At the r²SCAN+U shifted to the HSE06 gap level, K2MnVF6 (Fm-3m) shows an onset of direct absorption at 10 per μm of 4.55 eV, a direct absorption at 589 nm of 0.00 per μm and an efficiency of an ideal solar cell 0.5 μm thick by direct absorption of 0.0 %. According to r²SCAN+U shifted to the HSE06 gap, NiPdF6 (Fm-3m) has an onset of direct absorption at 10 per μm of 4.07 eV, a direct absorption at 589 nm of 0.00 per μm and an efficiency of an ideal solar cell 0.5 μm thick by direct absorption of 2.7 %.